Bi$_3$Cu$_3$O$_{11}$ [Pn$\bar{3}$, cubic] was studied in DFT-r2SCAN, where its unit cell volume (68 atoms) equals 743.9 Å³.

ScAgHfSe$_4$ [Imma, orthorhombic] was studied in DFT-PBEsol, where its unit cell volume (28 atoms) equals 678.5 Å³.

bcc In was studied in DFT-PBE, where its volume of the conventional unit cell equals 54.94 Å³ and its number of atoms in the cell equals 2.

AgBiP2Se6 [R-3] was studied in rev-vdW-DF2, where its unit cell volume (hexagonal axes) equals 1534 Å³ and its number of formula units Z equals 6.

Within DFT-PBEsol, K$_2$PdH$_3$Cl [Amm2, orthorhombic] is found to have a volume of the conventional unit cell (Z = 2) of 254.7 Å³.

Within DFT-HSE06, Ca$_4$GeSe$_5$ [I4, tetragonal] is found to have a volume of the conventional unit cell of 516.5 Å³, a number of atoms in the cell of 20 and a volume per atom of 25.83 Å³.

alpha-Sn [Fd-3m] was studied in DFT-PBE, where its volume of the conventional unit cell equals 294.8 Å³ and its number of atoms in the cell equals 8.

Within PET-OMAD-S (machine-learned potential), MgZn$_2$Se$_3$ [I$\bar{4}$m2, tetragonal] is found to have a unit cell volume of 283.0 Å³ and a number of atoms in the cell of 12.

Within PET-OMAD-S (machine-learned potential), W2MoCr [Fm-3m] is found to have a conventional cell volume (16 atoms) of 232.7 Å³.

Within DFT-PBE, CuAu-ordered Ga2AsSb [P-4m2] is found to have a unit cell volume (4 atoms) of 107.4 Å³.

Within rVV10, hexagonal VSi$_2$ is found to have a unit cell volume of 115.7 Å³ and a number of atoms in the cell of 9.

Gd$_2$AuO$_3$F [P3m1, trigonal] was studied in DFT-r2SCAN, where its unit cell volume (Z = 1) equals 111.4 Å³.

TaW3CN3 [P3m1] was studied in DFT-PBEsol, where its unit cell volume equals 96.87 Å³ and its number of atoms in the cell equals 8.

TaWSSe$_3$ [P$\bar{3}$m1, trigonal] was studied in DFT (LDA), where its unit cell volume equals 235.9 Å³, its number of formula units Z equals 2 and its volume per atom equals 19.66 Å³.

KCaAs [P4/nmm] was studied in BLYP, where its unit-cell volume equals 208.9 Å³ and its number of atoms in the cell equals 6.

Within SevenNet-l3i5 (machine-learned potential), ScAu [Pmma, orthorhombic] is found to have a cell volume V (Z = 2) of 79.44 Å³ and a volume per atom of 19.86 Å³.

Within DFT-PBEsol, Ca$_2$PdSiC$_6$ [P$\bar{6}$m2, hexagonal] is found to have a cell volume V of 133.8 Å³, a number of formula units Z of 1 and a volume per atom of 13.38 Å³.

Within DFT-PBEsol, Tl$_2$SnPbBr$_6$ [R3, rhombohedral] is found to have a cell volume V (hexagonal axes) of 1104 Å³ and a number of formula units Z of 3.

Ba$_4$Pd$_8$P$_3$NSb$_4$ [I4mm, tetragonal] was studied in PET-OMat-S (machine-learned potential) (remark: doubtful: it relaxed to a cell whose proportions differ from the given one's by over 8%), where its cell volume V (Z = 2) equals 928.4 Å³.

CoGa3 [P42/mnm] was studied in r2SCAN0, where its unit cell volume equals 247.5 Å³ and its number of formula units Z equals 4.

Within PET-MAD-S 1.6 (machine-learned potential), CdSiP$_2$ [P3m1, trigonal] is found to have a volume of the conventional unit cell of 87.69 Å³ and a number of formula units Z of 1.

Within BLYP, body-centered cubic Na is found to have a volume of the unit cell of 73.36 Å³ and a number of atoms in the cell of 2.

Within DFT-PBEsol, W$_5$AlN$_6$ [P3m1, trigonal] is found to have a volume of the unit cell (12 atoms) of 136.6 Å³ and a volume per atom of 11.38 Å³.

Within DFT-r2SCAN, RhGa$_2$Al$_6$ [P$\bar{6}$2m, hexagonal] is found to have a unit cell volume of 146.1 Å³ and a number of atoms in the cell of 9.

TiNb$_5$C$_5$ [Cm, monoclinic] was studied in DFT-PBEsol, where its cell volume (22 atoms) equals 258.9 Å³ and its volume per atom equals 11.77 Å³.

Within DFT-r2SCAN, L12 TiAl$_3$ is found to have a cell volume (4 atoms) of 61.82 Å³.

SnPbSi$_2$S$_6$ [P312, trigonal] was studied in r2SCAN+rVV10, where its cell volume (10 atoms) equals 239.1 Å³.

Within SCAN+rVV10, Lu$_3$NbO$_7$ [Cmcm, orthorhombic] (remark: doubtful: the cell isn't fully relaxed) is found to have a volume of the unit cell of 541.9 Å³ and a number of atoms in the cell of 44.

Within DFT-r2SCAN, Si$_2$Te$_3$ [C2/m, monoclinic] is found to have a volume of the unit cell of 739.2 Å³ and a number of atoms in the cell of 20.

Within DFT-r2SCAN, PdSe [P6$_3$/mmc, hexagonal] is found to have a volume of the conventional unit cell (Z = 2) of 73.56 Å³.

Within r2SCAN+rVV10, tetragonal Li2BaGeTe4 [#121] is found to have a cell volume of 506.9 Å³ and a number of formula units Z of 2.

Within DFT-PBEsol, MgHg$_3$TeSe$_3$ [Cm, monoclinic] is found to have a unit cell volume of 475.8 Å³ and a number of atoms in the cell of 16.